First-principles data

AgInS4Sn(103) (Imma, No. 74)
functional: DFT (r2SCAN)
remark: may be polar
specific surface energy: 0.61 J m-2

NNd(100) (Fm-3m, No. 225), NNd-terminated, with NNd beneath
functional: DFT (r2SCAN)
specific surface energy: 0.87 J m-2

F6MgSn2(010) (P2_1/c, No. 14), F-terminated, with F and SnF beneath
functional: DFT (r2SCAN)
specific surface energy: 0.31 J m-2

O4TiV(001) (Pmm2, No. 25)
functional: r2SCAN+rVV10
specific surface energy: 0.22 J m-2

W6Mo (Fmmm), (100) surface, 7.9 Å film
functional: EAM (force field)
specific surface energy: 2.92 J m-2

CaGeMg(100) (P4/nmm, No. 129), 13.1-Å-thick slab
functional: DFT (PBEsol)
specific surface energy: 0.93 J m-2

Sn4Te5(10-10) (P-3m1, No. 164), terminated by Te (out of SnTe2), with SnTe (out of SnTe2) and Sn2Te beneath
functional: r2SCAN+rVV10
specific surface energy: 0.48 J m-2

SrPtZn (P4/nmm), (100) surface, 10.8 Å film
functional: vdW-DF-cx
remark: doubtful: it includes the strain energy of another functional's geometry
specific surface energy: 1.01 J m-2